{"compound": "Ti4V2Si3C3", "space_group": "C2/c", "method": "DFT-r2SCAN", "volume of the conventional unit cell (Z = 4) [Å³]": 586.6}
{"compound": "RbCsTeF4Br2", "space_group": "No. 119", "method": "MS2", "unit cell volume (Z = 2) [Å³]": 541.3}
{"compound": "AgCaAsS4", "space_group": "No. 82", "method": "DFT-r2SCAN", "volume of the unit cell (Z = 2) [Å³]": 387.2}
{"compound": "ZrSi3Ge4", "space_group": "No. 25", "method": "DFT-PBEsol", "unit cell volume (Z = 1) [Å³]": 184.1}
{"compound": "spinel Al2ZnSe4", "method": "DFT-r2SCAN", "unit cell volume (Z = 8) [Å³]": 1188}
{"compound": "cubic PbCsCl3", "space_group": "No. 221", "method": "PBE+D3(BJ)", "unit-cell volume [Å³]": 182.0, "number of formula units Z": 1}
{"compound": "Pd2Co3Si5", "space_group": "No. 123", "method": "PET-OMat-S (machine-learned potential)", "unit-cell volume (10 atoms) [Å³]": 121.7}
{"compound": "GaRh2Mg4Si", "space_group": "No. 187", "method": "DFT-r2SCAN", "unit cell volume (Z = 1) [Å³]": 137.1, "volume per atom [Å³]": 17.14}
{"compound": "Ni2PdFe", "space_group": "No. 160", "method": "DFT-r2SCAN", "unit-cell volume (hexagonal axes) [Å³]": 146.6, "number of formula units Z": 3, "volume per atom [Å³]": 12.22}
{"compound": "Cu2Pd3Mo", "space_group": "No. 123", "method": "DFT-r2SCAN", "cell volume (Z = 1) [Å³]": 82.86, "volume per atom [Å³]": 13.81}
{"compound": "ZnLiP", "space_group": "No. 186", "method": "r2SCAN+rVV10", "unit cell volume [Å³]": 88.92, "number of atoms in the cell": 6}
{"compound": "PtK2As2", "space_group": "No. 63", "method": "optB86b-vdW", "unit cell volume (20 atoms) [Å³]": 540.2, "volume per atom [Å³]": 27.01}
{"compound": "LiBO2", "space_group": "No. 9", "method": "DFT-r2SCAN", "volume of the conventional unit cell [Å³]": 343.2, "number of formula units Z": 12}
{"compound": "AlZn7", "space_group": "No. 225", "method": "DFT-HSE06", "volume of the conventional unit cell (32 atoms) [Å³]": 496.1}
{"compound": "Na3C7H2", "space_group": "No. 150", "method": "r2SCAN+rVV10", "cell volume V (Z = 4) [Å³]": 508.3}
{"compound": "AlB5Sb6", "space_group": "No. 189", "method": "rVV10", "cell volume [Å³]": 307.9, "number of formula units Z": 1}
{"compound": "Mg3PCl3", "space_group": "No. 221", "method": "DFT-r2SCAN", "unit cell volume (Z = 1) [Å³]": 141.7, "volume per atom [Å³]": 20.24}
{"compound": "TiNb2O6", "space_group": "P42/mnm", "method": "DFT-r2SCAN", "conventional cell volume (18 atoms) [Å³]": 203.9}
{"compound": "Zn2Ni4IrCoC2", "space_group": "No. 139", "method": "rMS-RPBEl", "volume of the unit cell (Z = 2) [Å³]": 218.6, "volume per atom [Å³]": 10.93}
{"compound": "Fe2SrAs4", "space_group": "No. 70", "method": "DFT-PBE", "unit cell volume (Z = 8) [Å³]": 1160}
{"compound": "ZnPtHf", "space_group": "No. 63", "method": "DFT (LDA)", "cell volume [Å³]": 195.2, "number of formula units Z": 4, "volume per atom [Å³]": 16.27}
{"compound": "Bi6MoO12", "space_group": "P1", "method": "DFT-HSE06", "conventional cell volume (19 atoms) [Å³]": 342.6}
{"compound": "Ge2ZrTiO6", "space_group": "R3m", "method": "SevenNet-0 (machine-learned potential)", "cell volume (hexagonal axes) [Å³]": 415.0, "number of atoms in the cell": 30}
{"compound": "NaOH", "space_group": "No. 160", "method": "PET-OMat-S (machine-learned potential)", "volume of the unit cell (hexagonal axes) [Å³]": 94.91, "number of atoms in the cell": 9, "volume per atom [Å³]": 10.55}
{"compound": "C15 TaV2", "space_group": "Fd-3m", "method": "DFT-HSE06", "unit cell volume (24 atoms) [Å³]": 354.2, "volume per atom [Å³]": 14.76}
{"compound": "SnAg3", "space_group": "No. 194", "method": "optB88-vdW", "cell volume V (Z = 2) [Å³]": 156.9}
{"compound": "Ru3ZrC", "space_group": "No. 221", "method": "SOGGA", "conventional cell volume [Å³]": 65.83, "number of atoms in the cell": 5}
{"compound": "GeTiO4", "space_group": "I41md", "method": "SevenNet-0 (machine-learned potential)", "unit cell volume [Å³]": 245.9, "number of formula units Z": 4}
{"compound": "La4N2Se3", "space_group": "Pnnm", "method": "r2SCAN+D3(BJ)-ATM", "unit-cell volume [Å³]": 463.9, "number of atoms in the cell": 18}
{"compound": "Pd2Cu7AlSn2", "space_group": "Imm2", "method": "PET-OMat-S (machine-learned potential)", "unit cell volume [Å³]": 343.0, "number of formula units Z": 2}
{"compound": "TiSrY2O6", "space_group": "No. 155", "method": "MACE-MPA-0 (machine-learned potential)", "cell volume (hexagonal axes) [Å³]": 461.8, "number of atoms in the cell": 30}
{"compound": "Ca2Cl3F", "space_group": "No. 15", "method": "r2SCAN+rVV10", "unit cell volume [Å³]": 506.6, "number of formula units Z": 4}